Simulation summary

1. orthorhombic ScRhPdCu in #47: r2SCAN meta-GGA density of states at the Fermi level 0.46 per eV per atom
2. YScIr in Pnma: r2SCAN meta-GGA density of states at the Fermi level 0.77 per eV per atom